Simulation summary

In experiments on SrMoO4 (I41/a), the heat capacity is 27.982 cal/(mol K) (298 K). r²SCAN, quasi-harmonic to first order, at constant pressure, with the electrons' part, if any gives scheelite-type SrMoO4 (space group I41/a) a constant-pressure heat capacity Cp at room temperature computed with the r2SCAN functional of 115.8 J/(mol K).
r²SCAN, quasi-harmonic to first order, at constant pressure, with the electrons' part, if any gives CaRh6B4 (space group P6/mmm) a constant-pressure heat capacity Cp at room temperature computed with the r2SCAN functional of 234 J/(mol K).
r²SCAN, quasi-harmonic to first order, at constant pressure, with the electrons' part, if any gives PtZn₃ (space group I4/mmm, no. 139) a constant-pressure heat capacity Cp at room temperature computed with the r2SCAN functional of 100.0 J/(mol K).
r²SCAN, quasi-harmonic to first order, at constant pressure, with the electrons' part, if any gives ordered Sn₀.₇₅Ge₀.₂₅O₂ (space group Immm, no. 71) a constant-pressure heat capacity Cp at room temperature computed with the r2SCAN functional of 54.9 J/(mol K).